DFT results

We ran hybrid DFT (HSE06) on rhombohedral BaBiO₃ (+0.75% equibiaxial strain in (112̄0)) and found that its mean biaxial stress (tension positive) is 0.726 GPa.
When η-Mn₃N₂ (+1.5% equibiaxial strain in (001)) is calculated with DFT (r2SCAN) (remark: doubtful: two programs disagree under PBEsol), the mean biaxial stress (tension positive) is 4.466 GPa.
When AlCuSSe in I2₁2₁2₁ ((010) biaxial strain, ε_∥ = +3%, ε_⊥ = 0) is calculated with DFT (r2SCAN), the mean biaxial stress (tension positive) is 4.587 GPa.